First-principles data

manganese zinc gallium nitride (Mn₆ZnGaN₂) (#225), (100) slab by r2SCAN meta-GGA → E_surf 1.30 J/m^2